InGa3Sb4 [P-43m] / r2SCAN meta-GGA / cell volume V: 243.1 Å³ / number of formula units Z: 1
In5AlAs3Bi3 [P3m1] / DFT (PBEsol) / cell volume V (Z = 1): 382.5 Å³